DFT results

According to r²SCAN, Y$_{3}$CoSn$_{3}$ (C2/m, #12) has an Y 4d partial density of states at the Fermi level per eV per Y atom of 0.73, a Co 3d partial density of states at the Fermi level per eV per Co atom of 0.69, a Sn 5s partial density of states at the Fermi level per eV per Sn atom of 0.016 and a Sn 5p partial density of states at the Fermi level per eV per Sn atom of 0.26.
According to r²SCAN, Y$_{4}$Rh$_{5}$In (P4/mmm, #123) has an Y 4d partial density of states at the Fermi level per eV per Y atom of 0.28, a Rh 4d partial density of states at the Fermi level per eV per Rh atom of 0.41, an In 5s partial density of states at the Fermi level per eV per In atom of 0.048 and an In 5p partial density of states at the Fermi level per eV per In atom of 0.30.
According to r²SCAN, AgAu$_{6}$Zn$_{2}$ (C2/m, #12) has an Ag 4d partial density of states at the Fermi level per eV per Ag atom of 0.049, an Au 5d partial density of states at the Fermi level per eV per Au atom of 0.071 and a Zn 3d partial density of states at the Fermi level per eV per Zn atom of 0.005.
According to r²SCAN, SrMgAu (P4/nmm, #129) has a Sr 4d partial density of states at the Fermi level per eV per Sr atom of 0.88 and an Au 5d partial density of states at the Fermi level per eV per Au atom of 0.047.